DFT results

MACE-MPA-0+D3(BJ) (machine-learned potential) predicts that monoclinic AsSBr (#11) has a volume of the conventional unit cell (Z = 2) of 156.6 Å³. r2SCAN predicts that Sr3CaNi (Pm-3m) has a unit cell volume of 208.9 Å³, a number of atoms in the cell of 5 and a volume per atom of 41.78 Å³. MS0 predicts that orthorhombic indium aluminum phosphide (InAl2P3) (#71) has a cell volume (12 atoms) of 211.6 Å³ and a volume per atom of 17.63 Å³. LDA gives LuAlO3 (R-3) a unit-cell volume (hexagonal axes, 30 atoms) of 318.3 Å³. r2SCAN gives tetragonal hafnium zirconium nitride (Hf4ZrN4) (#87) a unit cell volume of 233.6 Å³ and a number of formula units Z of 2. PBEsol predicts that monoclinic Nb2CoAl4 intermetallic (#8) has a volume of the unit cell (Z = 2) of 211.3 Å³ and a volume per atom of 15.09 Å³. LDA gives monoclinic hafnium oxide (HfO2) (#12) a cell volume V (Z = 8) of 334.6 Å³. r2SCAN gives orthorhombic PtRh3Al intermetallic (#44) a unit cell volume of 140.1 Å³, a number of atoms in the cell of 10 and a volume per atom of 14.01 Å³. PBE gives hexagonal Mn2SbBi (#187) a unit-cell volume of 87.27 Å³ and a number of atoms in the cell of 4. SevenNet-0 (machine-learned potential) predicts that K2Ti2F4BrCl3 (I4mm) has a cell volume (Z = 2) of 532.4 Å³. LDA gives TaMoN (P3m1) a conventional cell volume of 37.39 Å³ and a number of atoms in the cell of 3. MACE-MPA-0 (machine-learned potential) predicts that In3As2Sb (Imm2) has a cell volume of 381.2 Å³ and a number of atoms in the cell of 12. r²SCAN+rVV10 predicts that tetragonal Sc2GeO2 (#139) has a cell volume of 156.6 Å³ and a number of atoms in the cell of 10. r2SCAN predicts that CaCu5-type YCu5 has a volume of the unit cell of 87.24 Å³ and a number of formula units Z of 1. PBEsol gives orthorhombic platinum germanide (PtGe2) (#58) a unit cell volume of 104.3 Å³ and a number of atoms in the cell of 6. r2SCAN predicts that VW2ReO12 (P-1) has a cell volume V of 411.2 Å³ and a number of atoms in the cell of 32. PET-OMat-S (machine-learned potential) gives Au4In (P-6m2) (remark: doubtful: it relaxed to a cell whose proportions differ from the given one's by over 8%) a cell volume (10 atoms) of 193.8 Å³. PET-OMat-S (machine-learned potential) gives orthorhombic zirconium molybdenum tungsten nitride (ZrMoWN3) (#44) a volume of the unit cell (12 atoms) of 137.5 Å³ and a volume per atom of 11.46 Å³. PBEsol predicts that Rb2CoF4 (I4/mmm) has a unit cell volume (14 atoms) of 228.3 Å³. HSE06 gives monoclinic calcium copper cobalt fluoride (CaCuCoF7) (#15) a cell volume of 543.6 Å³ and a number of formula units Z of 4. vdW-DF2 gives triclinic C16H22Br6F2P2Sn (#2) a cell volume V of 693.8 Å³ and a number of atoms in the cell of 49. r2SCAN predicts that orthorhombic potassium aluminum hydride (KAlH4) (#63) has a cell volume V (24 atoms) of 331.9 Å³ and a volume per atom of 13.83 Å³. MACE-MPA-0 (machine-learned potential) predicts that Ni2AuIn2 (P4/mbm) has a unit-cell volume of 167.8 Å³, a number of atoms in the cell of 10 and a volume per atom of 16.78 Å³. PBEsol predicts that tetragonal barium tantalum tin oxide (Ba2TaSnO6) (#123) has a volume of the unit cell of 145.1 Å³ and a number of atoms in the cell of 10. PBEsol predicts that monoclinic Pb5Se3Te2 (#12) has a unit cell volume of 606.4 Å³ and a number of formula units Z of 2. r²SCAN+SOC predicts that cubic AuAgZnIn intermetallic (#216) has a unit-cell volume (Z = 4) of 281.5 Å³. PET-OMATPES (a learned potential that was trained on r²SCAN), at its own relaxed structure and not DFT's gives alpha-P4S3 a unit cell volume (Z = 8) of 1481 Å³. PET-OMat-S (machine-learned potential) gives rocksalt SnS (#225) a cell volume (8 atoms) of 200.0 Å³. HSE06+D3 gives tetragonal Nd10OSe14 (#142) a volume of the conventional unit cell of 4854 Å³, a number of atoms in the cell of 200 and a volume per atom of 24.27 Å³. SG4 gives Pd4PtAg4 (I4/mmm) a cell volume V (18 atoms) of 277.1 Å³ and a volume per atom of 15.39 Å³. r2SCAN predicts that monoclinic SrCaLuInTe4 (#10) has a unit cell volume (8 atoms) of 273.4 Å³ and a volume per atom of 34.17 Å³. r2SCAN predicts that monoclinic copper vanadium telluride (CuVTe2) (#11) has a volume of the unit cell of 184.3 Å³ and a number of atoms in the cell of 8.